1. zirconium-oxygen glass (33.3 at.% Zr and 66.7 at.% O), Sr substitutional on Zr, site average: HSE (remark: this method failed its lab check; a learned potential made the glass; the carrier often lies away from the defect) (-1/-2) thermodynamic transition level above the valence band edge 1.30 eV, (-1/-2) thermodynamic transition level below the conduction band edge 3.91 eV
2. Ti3O3N2 in Cm, H in an interstitial position: HSE (+1/0) thermodynamic transition level above the valence band edge 2.84 eV, donor ionization energy (+1/0) 0.13 eV
3. tetrabasic lead sulfate (Pb5O4(SO4)), Mn substitutional on Pb, atomic position 4e: 0.38, 0.06, 0.62: r²SCAN with HSE06 band edges (remark: further charges may be stable) (+2/+1) thermodynamic transition level above the valence band edge 0.80 eV, (+2/+1) thermodynamic transition level below the conduction band edge 2.65 eV
4. In3GaN4 in Cm, Si on Ga's site: HSE (remark: further charges may be stable) (+1/0) thermodynamic transition level above the valence band edge 1.02 eV, donor ionization energy (+1/0) 0.00 eV
5. Sr2YSbO6 in P21/c, Y on Sr's site: DD-RSH-CAM (+1/-1) thermodynamic transition level above the valence band edge 5.92 eV, (+1/-1) thermodynamic transition level below the conduction band edge 1.41 eV
6. neodymium iodate (Nd(IO3)3) in P2_1/c, Hf substitutional on Nd: HSE (remark: 4f levels left out) (+1/-1) thermodynamic transition level above the valence band edge 3.09 eV, (+1/-1) thermodynamic transition level below the conduction band edge 1.81 eV
7. amorphous Y2O3, Au on Y's site, mean over sites: r²SCAN (remark: the same calculation in HSE06 failed its lab check; a learned potential made the glass) (+1/0) thermodynamic transition level above the valence band edge 0.39 eV, acceptor ionization energy (0/-1) 1.89 eV, (-1/-2) thermodynamic transition level above the valence band edge 1.37 eV, (0/-2) thermodynamic transition level above the valence band edge 1.63 eV
8. rutile stannic oxide in P4_2/mnm, Ga substitutional on Sn adjacent to an Al substitutional on Sn: HSE (remark: the host may rearrange around Al_Sn–Ga_Sn(+1); a lower state of Al_Sn–Ga_Sn(+1) may be missing) (+1/-1) thermodynamic transition level above the valence band edge 0.92 eV, (+1/-1) thermodynamic transition level below the conduction band edge 1.92 eV
9. alpha-quartz silicon dioxide in P3_221, K in an interstitial position adjacent to a Zr substitutional on Si: r²SCAN (remark: the host may rearrange around Zr_Si–K_i(-1); Zr_Si–K_i(-1) may not be converged) (+1/-1) thermodynamic transition level above the valence band edge 5.60 eV
10. calcium cyanamide (CaCN2) in R-3m, Ca self-interstitial: r²SCAN with HSE06 band edges (remark: further charges may be stable) (+2/+1) thermodynamic transition level above the valence band edge 2.49 eV, (+2/+1) thermodynamic transition level below the conduction band edge 2.33 eV, (+1/0) thermodynamic transition level above the valence band edge 3.03 eV, donor ionization energy (+1/0) 1.79 eV
11. Ba2OTe in P4/nmm, K substitutional on Ba, crystallographic site 2a located at 0.75, 0.25, 0: HSE (remark: further charges may be stable) acceptor ionization energy (0/-1) 0.04 eV, (0/-1) thermodynamic transition level below the conduction band edge 2.56 eV
12. chalcopyrite BeGeN2, C substitutional on N: HSE (+1/0) thermodynamic transition level above the valence band edge 0.34 eV, donor ionization energy (+1/0) 4.12 eV, acceptor ionization energy (0/-1) 1.48 eV, (0/-1) thermodynamic transition level below the conduction band edge 2.98 eV
13. BaTe4O9 in C2/c, F substitutional on O, Wyckoff site 8f, x = 0.01, y = 0.5, z = 0.06: r²SCAN with HSE06 band edges (remark: further charges may be stable) (+1/-1) thermodynamic transition level above the valence band edge 2.67 eV, (+1/-1) thermodynamic transition level below the conduction band edge 1.63 eV
14. bixbyite indium sesquioxide in Ia-3, vacant O site: PBE0 (remark: at or just beyond a band edge in HSE06) (+1/0) thermodynamic transition level above the valence band edge 3.09 eV, donor ionization energy (+1/0) 0.21 eV
15. BiAl2Se4 in P4/nnc, I substitutional on Se: HSE (+1/-1) thermodynamic transition level above the valence band edge 2.33 eV, (+1/-1) thermodynamic transition level below the conduction band edge 0.69 eV
16. TbErAg2Se4 in Cmm2, vacant Er site: r²SCAN with HSE06 band edges (remark: further charges may be stable; 4f levels left out) (-2/-3) thermodynamic transition level above the valence band edge 0.16 eV, (-2/-3) thermodynamic transition level below the conduction band edge 1.66 eV
17. wurtzite GaN in P63mc, Si on Ga's site next to interstitial H: HSE (+2/0) thermodynamic transition level above the valence band edge 2.32 eV, (+2/0) thermodynamic transition level below the conduction band edge 0.88 eV
18. alpha-AgI3O8, vacant O site, Wyckoff 4c, x = 0.08, y = 0.25, z = 0.41: DD-RSH-CAM (remark: further charges may be stable) (+2/0) thermodynamic transition level above the valence band edge 2.25 eV, (+2/0) thermodynamic transition level below the conduction band edge 3.01 eV
19. AgGaP2Se6 in P-31c, As substitutional on Se: r²SCAN+rVV10 with HSE06 band edges acceptor ionization energy (0/-1) 0.84 eV, (0/-1) thermodynamic transition level below the conduction band edge 0.52 eV
20. half-Heusler ScNiBi in F-43m, C substitutional on Bi: HSE acceptor ionization energy (0/-1) 0.01 eV, (0/-1) thermodynamic transition level below the conduction band edge 0.25 eV
21. Ba2YGaTe5 in Cmc2_1, F substitutional on Te, crystallographic site 4a located at 0, 0.35, 0.68: HSE (+1/0) thermodynamic transition level above the valence band edge 1.06 eV, donor ionization energy (+1/0) 0.02 eV
22. clinoenstatite (MgSiO3) in P21/c, Cl on O's site, site 4e at 0.13 0.02 0.74: r²SCAN with HSE06 band edges (+1/0) thermodynamic transition level above the valence band edge 5.35 eV, donor ionization energy (+1/0) 1.37 eV, acceptor ionization energy (0/-1) 5.43 eV, (0/-1) thermodynamic transition level below the conduction band edge 1.29 eV
23. BZO (BaZrO3) in I4/mcm, H in an interstitial position: HSE (+1/-1) thermodynamic transition level above the valence band edge 3.98 eV, (+1/-1) thermodynamic transition level below the conduction band edge 0.71 eV
24. Ag2TeS3 in Cc, F substitutional on S, crystallographic site 4a located at 0.26, 0.46, 0.68: HSE (+1/-1) thermodynamic transition level above the valence band edge 1.39 eV, (+1/-1) thermodynamic transition level below the conduction band edge 0.88 eV
25. Nb2Se9 in P-1, F substitutional on Se, atomic position 2i: 0.23, 0.43, 0.09: HSE acceptor ionization energy (0/-1) 0.59 eV, (0/-1) thermodynamic transition level below the conduction band edge 0.89 eV
26. scheelite LuNbO4 in I41/a, interstitial Lu: HSE (+3/+2) thermodynamic transition level above the valence band edge 3.43 eV, (+3/+2) thermodynamic transition level below the conduction band edge 1.92 eV, (+2/+1) thermodynamic transition level above the valence band edge 3.71 eV, (+2/+1) thermodynamic transition level below the conduction band edge 1.64 eV
27. Sr2CaWO6 in I4/m, Nb on W's site: r²SCAN with HSE06 band edges (remark: The perfect crystal gains by a distortion that a defect or a carrier set off in another calculation, so it is probably unstable at 0 K, and these numbers are for the undistorted form) (+1/0) thermodynamic transition level above the valence band edge 1.27 eV, donor ionization energy (+1/0) 3.26 eV, acceptor ionization energy (0/-1) 1.43 eV, (0/-1) thermodynamic transition level below the conduction band edge 3.10 eV
28. SrZr4(AsO4)6 in R-3, As-on-Zr antisite, Wyckoff 6c, x = 0, y = 0, z = 0.36: DD-RSH-CAM (+1/-1) thermodynamic transition level above the valence band edge 4.84 eV, (+1/-1) thermodynamic transition level below the conduction band edge 4.14 eV
29. Ag2SiO3 in P212121, Cl on O's site, site 4a at 0.1 0.94 0.96: r²SCAN with HSE06 band edges (+1/0) thermodynamic transition level above the valence band edge 1.93 eV, donor ionization energy (+1/0) 0.09 eV
30. BN in F-43m, B vacancy: HSE (remark: v_B(-3) may not be converged) (-2/-3) thermodynamic transition level above the valence band edge 3.51 eV, (-2/-3) thermodynamic transition level below the conduction band edge 2.29 eV
31. zinc-blende aluminum arsenide, vacant Al site adjacent to an O substitutional on As: HSE (+1/0) thermodynamic transition level above the valence band edge 0.16 eV, donor ionization energy (+1/0) 1.93 eV, acceptor ionization energy (0/-1) 0.72 eV, (0/-1) thermodynamic transition level below the conduction band edge 1.37 eV, (-1/-2) thermodynamic transition level above the valence band edge 1.07 eV, (-1/-2) thermodynamic transition level below the conduction band edge 1.02 eV
32. Al11O15N in P1, O self-interstitial: HSE acceptor ionization energy (0/-1) 3.23 eV, (0/-1) thermodynamic transition level below the conduction band edge 2.73 eV, (-1/-2) thermodynamic transition level above the valence band edge 3.89 eV, (-1/-2) thermodynamic transition level below the conduction band edge 2.06 eV